Calculated properties

Compound & Symmetry & Method & Remark & Result \\
\hline
Zr2NbC3 & Fddd & DFT (r2SCAN) & - & volume of the unit cell 1189 Å³; number of formula units Z 16 \\
Nb₁₅V & Cmmm, No. 65 & DFT-PBEsol & - & volume of the conventional unit cell (32 atoms) 550.3 Å³ \\
Cs₄AuCl₃ & Pm3̄m, No. 221 & DFT-PBEsol & - & unit cell volume (Z = 1) 335.2 Å³; volume per atom 41.91 Å³ \\
InGaPAs & R3m, No. 160 & DFT-PBE & - & conventional cell volume (hexagonal axes) 301.1 Å³; number of atoms in the cell 12 \\
TaNiGa & F4̄3m, No. 216 & DFT (r2SCAN) & - & volume of the unit cell (12 atoms) 185.1 Å³ \\
Y2Al2Si2As & R-3m & r²SCAN+rVV10 & - & unit cell volume (hexagonal axes) 445.2 Å³; number of formula units Z 3 \\
B₂NAs & Cm, No. 8 & DFT-PBE & - & conventional cell volume (8 atoms) 87.29 Å³ \\
PdCuSn₆ & P1̄, No. 2 & PET-OMat-S (machine-learned potential) & - & cell volume V (8 atoms) 195.6 Å³ \\
CaLaIr₂ & Fm3̄m, No. 225 & HSE12s+SOC & - & volume of the unit cell (Z = 4) 340.3 Å³ \\
Cs₁₂O₃Te₂ & R3̄m, No. 166 & r²SCAN+rVV10 & - & volume of the conventional unit cell (hexagonal axes, Z = 3) 2567 Å³ \\
ZnHgS₂ & R3m, No. 160 & DFT-PBE & - & unit-cell volume (hexagonal axes) 281.0 Å³; number of formula units Z 3 \\
HfZrVN3 & P3m1 & DFT-PBE & doubtful & conventional cell volume (6 atoms) 65.38 Å³ \\
Cd2SnBr6 & C2/m & HSE06+D3 & - & conventional cell volume 576.4 Å³; number of atoms in the cell 18; volume per atom 32.02 Å³ \\
CeScAs & I4/mmm & DFT (r2SCAN) & - & unit cell volume (12 atoms) 294.1 Å³ \\
Na₃Bi₂SbTe₆ & C2/m, No. 12 & PET-MAD-S 1.6 (machine-learned potential) & - & volume of the conventional unit cell (24 atoms) 784.2 Å³ \\
CaTi₂Te₅ & P2₁/m, No. 11 & DFT (r2SCAN) & - & volume of the unit cell 471.0 Å³; number of atoms in the cell 16 \\
MgCdZnSnS₄ & I4̄, No. 82 & PET-OMat-S (machine-learned potential) & - & conventional cell volume (Z = 2) 408.2 Å³; volume per atom 25.51 Å³ \\
CaPd₂Sn & P6₃/mmc, No. 194 & DFT (r2SCAN) & - & volume of the conventional unit cell 165.9 Å³; number of formula units Z 2; volume per atom 20.74 Å³ \\
delta2-molybdenum mononitride & - & DFT-PBEsol & - & unit cell volume (4 atoms) 39.18 Å³ \\
In₂Ga₄SbP₅ & Cm, No. 8 & DFT-PBEsol & - & unit cell volume 551.7 Å³; number of atoms in the cell 24; volume per atom 22.99 Å³ \\
monoclinic CoGe & C2/m & DFT (r2SCAN) & - & cell volume V (Z = 8) 207.4 Å³ \\
TaGa₃ & I4/mmm, No. 139 & DFT (LDA) & - & conventional cell volume (8 atoms) 120.0 Å³; volume per atom 15.00 Å³ \\
PdHg₂Zn₂ & R3̄m, No. 166 & PET-OMat-S (machine-learned potential) & - & unit cell volume (hexagonal axes) 271.9 Å³; number of formula units Z 3 \\
Ga₇AlP₈ & R3m, No. 160 & DFT-PBEsol & - & volume of the conventional unit cell (hexagonal axes, 48 atoms) 967.5 Å³ \\
ZrSSe & Pmn2₁, No. 31 & rVV10 & - & cell volume V 299.7 Å³; number of formula units Z 4 \\
Nb₄CN₂ & I4/mmm, No. 139 & DFT (r2SCAN) & - & volume of the conventional unit cell (Z = 2) 170.2 Å³ \\
MnAl2Te4 & P-3m1 & r²SCAN+rVV10 & - & unit-cell volume 212.9 Å³; number of atoms in the cell 7 \\
Lu7Pt3 & P63mc & DFT (r2SCAN) & - & volume of the unit cell (Z = 2) 492.8 Å³ \\
lithium borohydride (LiBH₄) & Pnma, No. 62 & vdW-DF2 & - & volume of the conventional unit cell 209.8 Å³; number of atoms in the cell 24; volume per atom 8.740 Å³ \\
trigonal strontium digermanide & - & revPBE & - & unit cell volume 80.16 Å³; number of atoms in the cell 3 \\
In₄AlP₄Sb & Imm2, No. 44 & DFT-PBEsol & - & unit-cell volume 518.0 Å³; number of atoms in the cell 20; volume per atom 25.90 Å³ \\
1T-palladium diselenide & - & r²SCAN-L & - & cell volume (3 atoms) 62.77 Å³; volume per atom 20.92 Å³ \\